Calculated properties

Calculations on rhombohedral Sc4Ti3WN8 [R-3m] with r²SCAN yield an electronic density of states at the Fermi level N(EF) of 0.34 per eV per atom.